[PET-OMat-S (machine-learned potential)] Na3TeH (space group Pm-3m): unit cell volume = 108.1 Å³, number of formula units Z = 1, volume per atom = 21.62 Å³
[HSE06] orthorhombic Sn2Pb3Se5 (space group Immm, #71): unit cell volume (Z = 2) = 571.0 Å³, volume per atom = 28.55 Å³
[r2SCAN] cubic CeK2TeO6 (space group Fm-3m, #225): unit cell volume = 577.6 Å³, number of formula units Z = 4, volume per atom = 14.44 Å³
[r2SCAN] tetragonal AuNiBaP (space group P4/nmm, #129): unit cell volume = 173.6 Å³, number of atoms in the cell = 8, volume per atom = 21.70 Å³
[PBEsol] tetragonal V4WNb5 (space group P4/mmm, #123): unit cell volume = 155.5 Å³, number of atoms in the cell = 10
[LDA] tetragonal MgHg2PbTe4 (space group I-4, #82): unit cell volume (16 atoms) = 565.4 Å³, volume per atom = 35.34 Å³
[r2SCAN] tetragonal CuLuOTe (space group P4/nmm, #129): unit cell volume (Z = 2) = 143.5 Å³, volume per atom = 17.94 Å³
[PET-OMat-S (machine-learned potential)] rhombohedral Al3Ga2As4Sb (space group R3m, #160): unit cell volume (hexagonal axes, 30 atoms) = 748.5 Å³